Computed values

formula, space group, theory, result
hexagonal YHBrI, P6_3mc, DFT-LDA, conventional cell volume (Z = 2) 180.9 Å³
monoclinic Y4AsP2Se, P2/m, r2SCAN+SOC, volume of the conventional unit cell 188.5 Å³; number of atoms in the cell 8
Hf2Al, I4/mcm, DFT (r2SCAN), unit cell volume (Z = 4) 242.8 Å³
MgMnZr2O5N, P31m, r2SCAN+U, cell volume (Z = 3) 345.6 Å³
Ga2TeSe, P4/mbm, PET-MAD-S 1.6 (machine-learned potential), conventional cell volume (16 atoms) 425.0 Å³
orthorhombic Cu3GeS4, Pmn2_1, DFT (r2SCAN), conventional cell volume 287.4 Å³; number of atoms in the cell 16; volume per atom 17.96 Å³
monoclinic Sn3CdZnSe5, Cm, DFT (PBE), conventional cell volume 522.7 Å³; number of atoms in the cell 20
NiAuSn2, P-3m1, DFT (PBE), volume of the unit cell 80.88 Å³; number of formula units Z 1; volume per atom 20.22 Å³
Cd2C, Fm-3m, DFT (PBEsol), unit-cell volume 192.8 Å³; number of atoms in the cell 12
fcc Ir, Fm-3m, DFT (PBE), unit cell volume 57.70 Å³; number of atoms in the cell 4; volume per atom 14.42 Å³
trigonal VMo2CrN4, P-3m1, DFT (PBE), unit cell volume (8 atoms) 75.21 Å³; volume per atom 9.401 Å³
TlBaI3, Pnma, DFT (r2SCAN), unit-cell volume (Z = 4) 900.0 Å³
hexagonal LiNbCl3, P6_3/mmc, SevenNet-l3i5 (machine-learned potential), volume of the unit cell 296.8 Å³; number of formula units Z 2; volume per atom 29.68 Å³
rhombohedral Zr3TaC2N2, R-3m, hybrid DFT (HSE06), unit cell volume (hexagonal axes) 285.0 Å³; number of formula units Z 3; volume per atom 11.88 Å³
coesite (SiO2), C2/c, DFT (PBEsol), cell volume V 555.6 Å³; number of formula units Z 16
monoclinic KAuCl3, P2_1/c, r2SCAN+rVV10, unit cell volume 537.0 Å³; number of formula units Z 4; volume per atom 26.85 Å³
L12 TiZn3, -, LAK, unit cell volume (Z = 1) 61.02 Å³; volume per atom 15.26 Å³
triclinic AgSi29N40, P1, DFT (r2SCAN), cell volume V (70 atoms) 737.1 Å³; volume per atom 10.53 Å³
tetragonal perovskite SrRuO3, I4/mcm, MACE-MPA-0 (machine-learned potential), conventional cell volume 251.0 Å³; number of atoms in the cell 20; volume per atom 12.55 Å³
orthorhombic W5Mo, Cmmm, DFT (r2SCAN), unit cell volume 190.4 Å³; number of formula units Z 2
Pt, Fm-3m, DFT (PBEsol), volume of the conventional unit cell (4 atoms) 60.07 Å³; volume per atom 15.02 Å³
orthorhombic Pb2SnHgTe4, Cmmm, DFT (PBEsol), conventional cell volume 500.8 Å³; number of formula units Z 2
wurtzite InSb, -, hybrid DFT (HSE06), conventional cell volume 140.1 Å³; number of atoms in the cell 4
tetragonal TiIn3, I4/mmm, DFT (PBEsol), unit cell volume 164.1 Å³; number of formula units Z 2
cubic Ba2HgSi, Fm-3m, DFT (r2SCAN), cell volume V 544.8 Å³; number of atoms in the cell 16; volume per atom 34.05 Å³
triclinic LaYCoMnO6, P-1, DFT (r2SCAN), unit cell volume 227.4 Å³; number of atoms in the cell 20; volume per atom 11.37 Å³
cubic TaNbCo6, Fm-3m, DFT-LDA, volume of the conventional unit cell 360.4 Å³; number of atoms in the cell 32; volume per atom 11.26 Å³
tetragonal LaYTi2O6, P4/mmm, SevenNet-l3i5 (machine-learned potential), unit cell volume 120.9 Å³; number of formula units Z 1; volume per atom 12.09 Å³
hexagonal Li2CrNbO4, P6_3/mmc, DFT (r2SCAN), volume of the unit cell 145.6 Å³; number of atoms in the cell 16
cubic PdAu7, Fm-3m, hybrid DFT (HSE06), volume of the conventional unit cell 550.5 Å³; number of formula units Z 4; volume per atom 17.20 Å³
monoclinic Au(AsF6)F, P2_1/c, r2SCAN+rVV10, unit cell volume (36 atoms) 519.5 Å³
Ni5Al4Ge2, P-3m1, DFT (r2SCAN), unit cell volume 139.0 Å³; number of formula units Z 1